Computed values

compound, method, result
LuRh2(110) [Fd-3m]/AlSb(110) [F-43m] interface, r²SCAN+rVV10, shortest distance across 2.39 Å; interface dipole -0.17 eV
SiC(110) [F-43m]/Cu2O(110) [Pn-3m] interface, r²SCAN+rVV10, shortest distance across 1.71 Å
Cr3C2(100) [Pnma]/MoSe2(0001) [P6_3/mmc] interface, r²SCAN+rVV10, shortest distance across 2.31 Å; interface dipole -0.13 eV
Th(100) [Fm-3m]/MgO(100) [Fm-3m] interface, r²SCAN+rVV10, shortest distance across 2.77 Å; interface dipole 1.80 eV
TmMg(110) [Pm-3m]/Ge2Sb2Te5(0001) [P-3m1] interface, r²SCAN+rVV10, shortest distance across 2.67 Å; interface dipole -0.466 eV
Fd-3m ZrW2(100) on Pbcn Rh2O3(100), r²SCAN+rVV10, shortest distance across 2.01 Å; interface dipole -0.574 eV
P-3m1 Ta2C(0001) on I-4 BPO4(100), r²SCAN+rVV10, shortest distance across 2.05 Å; interface dipole -1.02 eV
TaC(100) [Fm-3m]/AlF3(01-12) [R-3c] interface, r²SCAN+rVV10, shortest distance across 2.26 Å; interface dipole -0.561 eV